| Crystal | Symmetry | Method | Result |
|---|---|---|---|
| PbTaF7 | P21 | r²SCAN | volume of the unit cell 322.9 Å³; number of formula units Z 2 |
| Y2Au2Zn15 | R-3m | r²SCAN | volume of the unit cell (hexagonal axes) 902.3 Å³; number of atoms in the cell 57; volume per atom 15.83 Å³ |
| RuGe2 | I4/mcm | GGA-PBEsol | volume of the unit cell (12 atoms) 183.6 Å³ |
| BaSm2PdO5 | P4/mbm | r²SCAN | volume of the unit cell (Z = 2) 261.9 Å³; volume per atom 14.55 Å³ |
| Ta2SiS2 | R-3m | PBE+D3(BJ) | volume of the unit cell (hexagonal axes) 272.7 Å³; number of formula units Z 3; volume per atom 18.18 Å³ |
| Co2ZrSi2 | I4/mmm | RPBE | volume of the unit cell 137.5 Å³; number of formula units Z 2 |
| HgScAu2Si2 | P-6m2 | HSE | volume of the unit cell (Z = 1) 110.0 Å³ |
| Mg2Mn3S2Te3 | R3m | GGA-PBEsol | volume of the unit cell (hexagonal axes) 816.0 Å³; number of atoms in the cell 30 |
| BaHfSe3 | P63/mmc | r²SCAN+rVV10 | volume of the unit cell (10 atoms) 280.2 Å³; volume per atom 28.02 Å³ |
| Hf4Fe2PdPtSb4 | I-4 | PBEsol+U | volume of the unit cell (Z = 2) 460.3 Å³ |
| AuPd4Sn | Pm | GGA-PBEsol | volume of the unit cell (6 atoms) 94.93 Å³ |
| Al2PAs | P3m1 | r²SCAN+rVV10 | volume of the unit cell 258.6 Å³; number of formula units Z 3 |
| MgBeCd2Te4 | P3m1 | GGA-PBEsol | volume of the unit cell (Z = 1) 247.5 Å³ |
| SrPdAl4 | Pmma | r²SCAN | volume of the unit cell (12 atoms) 241.8 Å³; volume per atom 20.15 Å³ |
| V6SeS11 | P31m | r²SCAN+rVV10 | volume of the unit cell 321.3 Å³; number of atoms in the cell 18; volume per atom 17.85 Å³ |
| Hf3MoC3N | Amm2 | r²SCAN | volume of the unit cell (16 atoms) 186.7 Å³ |